crystal, symmetry, functional, remark, K/μ, compressional wave velocity [km s⁻¹], transverse speed of sound [km s⁻¹], average elastic wave velocity vm [km s⁻¹], Debye temperature TD [K], κ_min [W/m·K]
CuPd3Te6, R3, r2SCAN, "metallic, and in good metals electrons carry most of the heat", 4.58, 3.56, 1.47, 1.66, 170, 0.43